First-principles data

We ran PET-OMat-S (machine-learned potential) on Cd2HgMnS4 in R3m (remark: not the ground state) and found that its unit-cell volume (hexagonal axes) is 607.0 Å³ and its number of atoms in the cell is 24.
When NiNbSe$_{3}$ in C2/m, no. 12 is calculated with r2SCAN+rVV10, the unit-cell volume is 431.8 Å³ and the number of atoms in the cell is 20.